Calculated properties

- Ti2Ru3Ga (space group P-3m1, no. 164): DFT-r2SCAN energy above the convex hull 0.0 meV/atom, atomization energy per atom 5.94 eV atom⁻¹, DOS at EF 0.53 per eV per atom, unenhanced Sommerfeld coefficient γ 7.56 mJ/(mol K²), density ρ 9.23 g/cm3
- ErCuP2 (space group Pnma): DFT-r2SCAN energy above the convex hull 12 meV/atom, DOS at EF 0.12 per eV per atom, unenhanced Sommerfeld coefficient γ 1.16 mJ/(mol K²), density ρ 7.34 g/cm3
- CoRh2PtAl4 (space group R-3m): DFT-r2SCAN energy above the convex hull 38 meV/atom, atomization energy per atom 5.41 eV atom⁻¹, DOS at EF 0.22 per eV per atom, unenhanced Sommerfeld coefficient γ 4.08 mJ/(mol K²), density ρ 8.94 g/cm3, formation energy with SOC -0.949 eV atom⁻¹
- MgInGaSn (space group F-43m, no. 216): DFT-r2SCAN energy above the convex hull 181 meV/atom, atomization energy per atom 2.48 eV atom⁻¹, DOS at EF 0.28 per eV per atom, unenhanced Sommerfeld coefficient γ 2.68 mJ/(mol K²), density ρ 5.84 g/cm3, formation energy with SOC 0.074 eV atom⁻¹